Calculated properties

1. Ti30WMo6N39 (P1): DFT (r2SCAN) net moment 0.00 μB/formula unit
2. palmierite-type Sr$_{3}$V$_{2}$O$_{8}$: DFT-PBE total magnetic moment 0.00 μB/formula unit
3. monoclinic Fe$_{5}$Ir (C2/m, #12): r2SCAN+rVV10 (remark: another spin order may be lower) net magnetic moment 14.58 μB per formula unit
4. orthorhombic Ni$_{3}$Si$_{2}$ (Cmcm, #63): DFT (r2SCAN) magnetic moment 0.00 μB per formula unit
5. cubic AgMnF3 (Pm-3m): LDA (VWN) (remark: other calculations of this phase find no net moment) magnetic moment 4.77 μB per formula unit
6. Zr2Ru4SnGe (R-3m): DFT (r2SCAN) net magnetic moment 0.00 μB/formula unit
7. chalcopyrite AgGaTe$_{2}$: r2SCAN+rVV10 magnetic moment per formula unit 0.00 μB
8. CoPt12Sn3 (P4/mmm): DFT (r2SCAN) net magnetic moment 0.00 μB per formula unit
9. orthorhombic Lu$_{2}$ZnSe$_{4}$ (Pnma, #62): DFT (r2SCAN) magnetic moment 0.00 μB per formula unit
10. tetragonal Mg$_{3}$N$_{2}$ (P-4m2, #115): DFT (r2SCAN) net moment 0.00 μB/formula unit
11. monoclinic YCu$_{2}$ScTe$_{4}$ (P2/m, #10): hybrid DFT (HSE06) net moment per formula unit 0.00 μB
12. La2ScRh3 (R-3m): DFT-PBE total spin moment per formula unit 0.00 μB
13. tetragonal Sr$_{2}$AgZn$_{7}$ (P-4m2, #115): r2SCAN+rVV10 net magnetic moment 0.00 μB per formula unit
14. Gd2Al3Ge4 (Cmce): DFT (r2SCAN) magnetic moment 14.26 μB per formula unit
15. rhombohedral CaMnIn$_{4}$Se$_{8}$ (R3m, #160): r2SCAN+rVV10 net magnetic moment 0.00 μB/formula unit
16. triclinic Ag$_{24}$FeSb$_{7}$O$_{32}$ (P1, #1): DFT (r2SCAN) (remark: the magnetic order is undecided) total magnetic moment 3.00 μB/formula unit
17. hexagonal RhCo$_{6}$Pt (P-6m2, #187): DFT (LDA) total spin moment 11.02 μB/formula unit
18. InAl3N4 (Cm): hybrid DFT (HSE06) magnetic moment 0.00 μB per formula unit
19. rhombohedral Li$_{8}$AlAs (R-3m, #166): DFT-PBE total spin moment 0.00 μB/formula unit
20. monoclinic Sr$_{2}$CoRh (P2/m, #10): DFT (r2SCAN) magnetic moment 0.00 μB per formula unit
21. rhombohedral ScSbCr$_{2}$O$_{6}$ (R3, #146): hybrid DFT (HSE06) (remark: not the ground state) net moment per formula unit 6.0 μB
22. indium beta-alumina (InAl$_{11}$O$_{17}$): hybrid DFT (HSE06) total magnetic moment 0.00 μB per formula unit
23. trigonal Sr$_{2}$CoZnO$_{2}$Se$_{2}$ (P3m1, #156): HISS (remark: not the ground state) total spin moment per formula unit 3.00 μB
24. ZrRhSb (F-43m): DFT (r2SCAN) magnetic moment 0.00 μB per formula unit